Simulation summary

Ag8Au2Sn (C2/m, no. 12) by r²SCAN -> Ag 4d projected DOS at the Fermi level (states/eV per Ag atom) 0.045, Au 5d projected DOS at the Fermi level (states/eV per Au atom) 0.065, Sn 5s projected DOS at the Fermi level (states/eV per Sn atom) 0.084, Sn 5p projected DOS at the Fermi level (states/eV per Sn atom) 0.60
monolayer WS2 on Zr(10-10) by r2SCAN+rVV10 -> work of separation without relaxation 1.83 J m⁻², sheet-to-surface distance 2.09 Å, contact work function 3.98 eV, vacuum level (VL) shift due to the added sheet 0.517 eV
Ba2SrMoO6 (C2/m) by r2SCAN + spin-orbit coupling -> VB spin splitting 0.00 meV, coefficient α of the SOC-induced valence-band spin splitting 0.00 eV Å, spin-splitting energy ΔE (CB) 0.00 meV, conduction-band spin-splitting coefficient α 0.00 eV Å
Ba2Mg4InSn3 (P-4m2, no. 115) by r²SCAN -> DOS at EF with SOC 0.29 per eV per atom